hexagonal Nb3VTe6 (P6_322) / r2SCAN+rVV10 / energy above the convex hull 0.0 meV per atom / E_coh 4.62 eV/atom / electronic density of states at the Fermi level N(EF) 0.13 per eV per atom / bare electronic specific heat coefficient γ 3.0 mJ/(mol K²) / theoretical density 7.37 g/cm^3 / E_form (SOC) -0.588 eV/atom
monoclinic Sr2Pt3Al9 (C2/c) / DFT-r2SCAN / energy above the convex hull 11 meV per atom / E_coh 4.59 eV/atom / electronic density of states at the Fermi level N(EF) 0.17 per eV per atom / bare electronic specific heat coefficient γ 5.5 mJ/(mol K²) / theoretical density 6.73 g/cm^3 / E_form (SOC) -0.800 eV/atom
MgMnP4O12 (C2/c) / r2SCAN+U / isochoric molar heat capacity at 50 K 40 J/(mol K) / isochoric molar heat capacity at 100 K 110 J/(mol K) / isochoric molar heat capacity at 200 K 218 J/(mol K) / isochoric molar heat capacity at 298 K 283 J/(mol K) / isochoric molar heat capacity at 600 K 380 J/(mol K) / isochoric molar heat capacity at 1000 K 419 J/(mol K)
tetragonal Sr2ScPd4Ga3 (P-4m2) / DFT-r2SCAN / energy above the convex hull 35 meV per atom / E_coh 4.02 eV/atom / electronic density of states at the Fermi level N(EF) 0.61 per eV per atom / bare electronic specific heat coefficient γ 14.5 mJ/(mol K²) / theoretical density 6.90 g/cm^3
tetragonal CaFeRuGe2 (I-4m2) / DFT-r2SCAN / energy above the convex hull 19 meV per atom / E_coh 4.60 eV/atom / electronic density of states at the Fermi level N(EF) 0.38 per eV per atom / bare electronic specific heat coefficient γ 4.45 mJ/(mol K²) / theoretical density 6.53 g/cm^3
tetragonal Sc2PtAlS (P4/nmm) / DFT-r2SCAN / energy above the convex hull 93 meV per atom / E_coh 5.55 eV/atom / electronic density of states at the Fermi level N(EF) 0.54 per eV per atom / bare electronic specific heat coefficient γ 6.30 mJ/(mol K²) / theoretical density 6.36 g/cm^3 / E_form (SOC) -1.493 eV/atom
orthorhombic CaPtGe (Pnma) / ab initio molecular dynamics (r2SCAN, at a learned potential's melting point) / melting enthalpy ΔHm from first-principles molecular dynamics 74.4 kJ/mol / volume change on melting 11.6 % / solid-phase volume Vs at the calculated Tm (AIMD) 21.38 Å³/atom / melt density from ab initio molecular dynamics at the calculated melting temperature 7.14 g/cm^3 / AIMD mean atomic diffusivity in the liquid at the calculated Tm 1.6 10⁻⁵ cm²/s / electronic density of states at the Fermi energy, N(EF), in the molten state at the predicted melting temperature (ab initio MD) 0.43 per eV and atom
monoclinic Ca2MgPtO6 (P2_1/c) / DFT-r2SCAN / vib. entropy (50 K) 9 J/(mol K) / vib. entropy (100 K) 42 J/(mol K) / vib. entropy (200 K) 122 J/(mol K) / vib. entropy (298 K) 193 J/(mol K) / vib. entropy (600 K) 346 J/(mol K) / vib. entropy (1000 K) 468 J/(mol K)
monoclinic Rb2AcPaTe4 (P2/m) / r2SCAN+rVV10 / energy above the convex hull 30 meV per atom / E_coh 4.23 eV/atom / electronic density of states at the Fermi level N(EF) 0.29 per eV per atom / bare electronic specific heat coefficient γ 5.52 mJ/(mol K²) / theoretical density 5.83 g/cm^3 / E_form (SOC) -1.418 eV/atom
BaLaGaO4 (P212121) / DFT-r2SCAN / vib. entropy (50 K) 16.8 J/(mol K) / vib. entropy (100 K) 56.0 J/(mol K) / vib. entropy (200 K) 127.4 J/(mol K) / vib. entropy (298 K) 181.3 J/(mol K) / vib. entropy (600 K) 291.9 J/(mol K) / vib. entropy (1000 K) 378.0 J/(mol K)
orthorhombic Nb2C (diniobium carbide) (Pbcn), spin-orbit: if heavy / r2SCAN with the coupling to phonons / γ (r2SCAN, with SOC correction if any) 3.53 mJ/(mol K²) [experiment: Nb2C (orthorhombic): Sommerfeld coefficient 0.84 mJ/(mol K²) (low-temperature specific heat)]
Sc6CSe5 (C2/m) / DFT-r2SCAN / energy above the convex hull 0.0 meV per atom / E_coh 5.41 eV/atom / electronic density of states at the Fermi level N(EF) 0.56 per eV per atom / bare electronic specific heat coefficient γ 15.7 mJ/(mol K²) / theoretical density 4.87 g/cm^3
Mn2Se3 (C2/m) / DFT-r2SCAN / energy above the convex hull 6 meV per atom / E_coh 3.58 eV/atom / electronic density of states at the Fermi level N(EF) 0.26 per eV per atom / bare electronic specific heat coefficient γ 3.05 mJ/(mol K²) / theoretical density 5.33 g/cm^3
tetragonal Rb2KZnF6 (I4/m) / DFT-r2SCAN / energy above the convex hull 0.0 meV per atom / E_coh 3.53 eV/atom / electronic density of states at the Fermi level N(EF) 0.73 per eV per atom / bare electronic specific heat coefficient γ 17.1 mJ/(mol K²) / theoretical density 3.78 g/cm^3
cubic Y3ScO (Pm-3m) / DFT-PBEsol / min. optical phonon freq. at Γ (imag. as negative) 142.2 cm^-1 / orientation-averaged linear thermal expansion coefficient αL(300 K) 12.02 ppm/K / overall Grueneisen parameter (T = 300 K) 1.432 / heat capacity Cp at room temperature 122.45 J/(mol K) / entropy at 298.15 K 169.60 J/(mol K)
trigonal MgTi3S6 (P-3m1) / r2SCAN+rVV10 / energy above the convex hull 99 meV per atom / E_coh 5.03 eV/atom / electronic density of states at the Fermi level N(EF) 0.29 per eV per atom / bare electronic specific heat coefficient γ 6.8 mJ/(mol K²) / theoretical density 3.24 g/cm^3
tetragonal Cr5B3 (I4/mcm) / DFT-r2SCAN / isochoric molar heat capacity at 50 K 7.2 J/(mol K) / isochoric molar heat capacity at 100 K 45.6 J/(mol K) / isochoric molar heat capacity at 200 K 112.0 J/(mol K) / isochoric molar heat capacity at 298 K 146.4 J/(mol K) / isochoric molar heat capacity at 600 K 183.2 J/(mol K) / isochoric molar heat capacity at 1000 K 193.6 J/(mol K)
monoclinic La2NiZn (P2_1/m) / r2SCAN, harmonic, at constant volume / lattice specific heat at 298 K in the harmonic approximation (r2SCAN) 97.6 J/(mol K)
tetragonal TiCo2Sn (P4/mmm), -1% equibiaxial strain in (001) / PBEsol+DMFT / electronic specific heat coefficient 21.252 mJ/(mol K²)
monoclinic Ba8PtAu2 (C2/m) / DFT-r2SCAN / energy above the convex hull 25 meV per atom / E_coh 3.12 eV/atom / electronic density of states at the Fermi level N(EF) 0.99 per eV per atom / bare electronic specific heat coefficient γ 25.5 mJ/(mol K²) / theoretical density 5.22 g/cm^3 / E_form (SOC) -0.486 eV/atom
monoclinic Cd2Sn2SbP3 (C2) / r2SCAN+rVV10 / vib. entropy (50 K) 48.0 J/(mol K) / vib. entropy (100 K) 113.6 J/(mol K) / vib. entropy (200 K) 216.0 J/(mol K) / vib. entropy (298 K) 286.4 J/(mol K) / vib. entropy (600 K) 420.8 J/(mol K) / vib. entropy (1000 K) 520.8 J/(mol K)
orthorhombic Ba2Sc2Te5 (Pnma) / PET-MAD, harmonic, on a structure that the potential relaxed and DFT didn't / upper-to-lower edge frequency ratio of the lowest phonon band gap (machine-learning potential, 1 if no gap) 1 / zero-point vibrational energy (ZPVE) from a machine-learning interatomic potential 19.8 meV per atom / MLIP vibrational entropy S_vib at 298 K 405.0 J/(mol K)
tetragonal MgIn5Ga2 (I4/mmm) / DFT-r2SCAN / energy above the convex hull 114 meV per atom / E_coh 2.37 eV/atom / electronic density of states at the Fermi level N(EF) 0.46 per eV per atom / bare electronic specific heat coefficient γ 8.64 mJ/(mol K²) / theoretical density 6.43 g/cm^3
hexagonal Nb2Cu3Al (P6_3/mmc), (10-10) surface, 4.3 Å thick / PBEsol+DMFT / electronic specific heat coefficient 7.734 mJ/(mol K²)